Calculated properties

Formula & Space group & Case & Method & Remark & Result \\
\hline
monoclinic F$_8$Sc$_2$Sr & C2/m & native Sr interstitial (Sr$_{\mathrm{i}}$), in the growth that favours it most & r2SCAN with HSE06 band edges & further charges may be stable & E$_{form}$ at the VBM (q = +2) -7.92 eV \\
ZnFeCrO4 & Imma & - & r2SCAN+U & - & volume magnetization μ$_{0M}$ 0.32 T \\
monoclinic NOY$_2$ & C2/c & - & DFT-r2SCAN & - & stiffness matrix element C$_{44}$ 103 GPa; stiffness matrix element C$_{55}$ 101 GPa; stiffness matrix element C$_{66}$ 134 GPa; stiffness matrix element C$_{15}$ -3.0 GPa; stiffness matrix element C$_{25}$ 0.4 GPa; stiffness matrix element C$_{35}$ -2.4 GPa \\
Nb5MoSb2 & P-4m2 & - & DFT-r2SCAN & - & reflectance at 450 nm 56 %; reflectance at 550 nm 60 %; reflectance at 633 nm 59 %; reflectance at 650 nm 59 % \\